{"compound": "ordered BaPdSe0.5S1.5", "space_group": "#6", "method": "HSE06", "remark": "doubtful: it includes the strain energy of another functional's geometry", "E_mix (ref. BaPdS2 and BaPdSe2, both Cmcm) [meV/atom]": 5.663}